formula  space group  theory  result
In₂La₂BaSe₇  Pbam  r²SCAN+D4  volume of the conventional unit cell (24 atoms) 665.8 Å³
RbBC₄N₄  I4₁/a  r²SCAN  volume of the conventional unit cell (Z = 4) 742.0 Å³; volume per atom 18.55 Å³
CeMgSi2Te6  R3  r²SCAN  volume of the conventional unit cell (hexagonal axes) 1011 Å³; number of atoms in the cell 30; volume per atom 33.71 Å³
LuMgAu  P-62m  r²SCAN  volume of the conventional unit cell 193.7 Å³; number of atoms in the cell 9; volume per atom 21.52 Å³